CoNi5Cu4 (space group P4/mmm, tetragonal), Zn dopant on a Cu site (site 2 of 2), 12.5% Zn doping; PBEsol+DMFT; largest screened d-shell local moment in the paramagnetic phase 1.106 μ_B; largest unscreened (instantaneous) d-shell local moment 1.685 μ_B
Ca2AlCrO5 (space group Ima2, orthorhombic); r²SCAN+U; Ca RMS displacement per axis at 298 K 0.078 Å; Al RMS displacement per axis at 298 K 0.062 Å; Cr RMS displacement per axis at 298 K 0.057 Å; O RMS displacement per axis at 298 K 0.080 Å
ordered Zn0.5Cd0.5Ge0.5Si0.5As2 (space group I-4, tetragonal); MACE-MPA-0 (machine-learned potential); aggregate shear-wave velocity V_S 2.013 km/s; Debye temperature from elastic wave velocities 232.2 K
YInSe2 (space group R-3m, rhombohedral), holes; r²SCAN+SOC (remark: The undoped crystal's own electrons and holes change the coefficient by 10 μV/K or more up to 10¹⁸ per cm³ at 900 K, and the second set's often at heavier doping and lower temperature too. Those values hang on the gap, and on giving electrons and holes the same relaxation time. r2SCAN usually makes a gap too narrow. HSE06 gives these bands a gap of 1.15 eV); thermopower at 900 K for a doping level of 1e+18 cm⁻³ 403 uV/K; thermopower at 900 K for a doping level of 1e+19 cm⁻³ 272 uV/K; thermopower at 900 K for a doping level of 1e+20 cm⁻³ 111 uV/K
PdO2F (space group C2221, orthorhombic), (010) in-plane biaxial strain of -1.5%; PBEsol+DMFT; largest screened d-shell local moment in the paramagnetic phase 0.700 μ_B; largest unscreened (instantaneous) d-shell local moment 1.273 μ_B
Y7Pt2Se2(010) surface (space group Imm2, orthorhombic), 15.1 Å thick film; optB88-vdW; density of states within about 0.2 eV of the Fermi energy 1.018 states/eV per atom
K2Os2O9 (space group P-1, triclinic); DFT (r2SCAN); calculated band gap E_g 1.7 eV
uzonite (As4S5); PBEsol+D3(BJ) (remark: doubtful: it includes the strain energy of another functional's geometry); formation energy from the elements -0.1 eV per atom